First-principles data

[r2SCAN+rVV10] NpInSr2S6 [No. 14]: volume per atom = 24.4 Å3/atom
[r2SCAN+rVV10] C8H32Mg2N2O24 [No. 2]: distance to the convex hull = 71 meV/atom, E_coh per atom = 4.30 eV atom⁻¹, ρ_calc = 1.68 g/cm³
[r²SCAN] Al3Pd4Ba2 [No. 64]: 5d-projected local density of states at the Fermi level per eV per barium atom = 0.50, 4d-projected local density of states at the Fermi level per eV per palladium atom = 0.18, 3p-projected local density of states at the Fermi level per eV per aluminum atom = 0.54
[r²SCAN] Pd5Sb2 [No. 12]: ε_1 at 633 nm = -4.0, imaginary relative permittivity (2nk) at 633 nm = 16
[r2SCAN+rVV10] SrCa2Br6 [C2/m]: energy of exfoliation = 9.8 meV Å⁻², energy per atom required to isolate a layer from the bulk = 54 meV/atom, single-layer ionization energy (IE) = 7.96 eV, electron affinity (EA) of a single layer = 2.35 eV
[r2SCAN+rVV10] Zr2Te3 [No. 15]: average imaginary part of the interband relative permittivity (800–2500 nm) = 16
[r²SCAN] YLaC4 [No. 12]: volume per atom = 15.5 Å3/atom
[HSE06+SOC] GaGeTe [R-3m], holes: absolute Seebeck coefficient S(T = 900 K) at doping level N = 1e+18 cm⁻³ = 369 μV/K, absolute Seebeck coefficient S(T = 900 K) at doping level N = 1e+19 cm⁻³ = 296 μV/K, absolute Seebeck coefficient S(T = 900 K) at doping level N = 1e+20 cm⁻³ = 130 μV/K
[r²SCAN] HgCu2SiSe3S [No. 8]: second-order elastic constant C11 = 109 GPa, second-order elastic constant C12 = 36.9 GPa, second-order elastic constant C13 = 58.3 GPa, second-order elastic constant C22 = 121 GPa, second-order elastic constant C23 = 57.6 GPa, second-order elastic constant C33 = 86.2 GPa
[r²SCAN] LuSeF [No. 129]: average electronic part of the relative permittivity = 6.224, directionally averaged long-wavelength refractive index = 2.495
[r²SCAN] MgCu2SnSe3Te [Cm]: ρ_calc = 5.182 g/cm³, mean NN distance = 2.485 Å, unit-cell parameter a = 8.369 Å, lattice constant b = 8.342 Å, lattice parameter c = 7.149 Å, cell angle beta (conventional cell) = 125.4 degrees
[r2SCAN+rVV10] InErTl2I6 [No. 146] (remark: 4f levels left out): distance to the convex hull = 50 meV/atom, ρ_calc = 5.49 g/cm³, formation energy E_f calculated with spin–orbit coupling (SOC) = -0.944 eV atom⁻¹
[HSE06] TeO3 [C2/m], (001) surface, ending in 3 O over 2 Te, from the bulk band edges: surface electron affinity = 6.43 eV
[r2SCAN+rVV10] CrTa2Te2Se4 [Pc]: bulk elastic modulus = 41 GPa
[r2SCAN with HSE06 band edges] Ca4CN4 [No. 62], Li atom occupying a Ca lattice site, 4c site (0.11, 0.25, 0.17): zero-phonon line energy E_ZPL for capture of an electron by the defect with charge 0 = 1.97 eV, relaxation energy E_rel (electron capture, initial charge 0) = 0.58 eV, ⟨ħω⟩ (e⁻ capture, initial q = 0) = 52 meV, S (Huang–Rhys, lower bound) for e⁻ capture at q = 0 = 11.1, classical CC-diagram barrier to nonradiative electron trapping by a defect of charge 0 = 0.83 eV, emission peak energy for radiative electron capture in charge state 0 = 1.39 eV
[r²SCAN] Fe14GaGe [Cmmm]: E_form = -0.04 eV atom⁻¹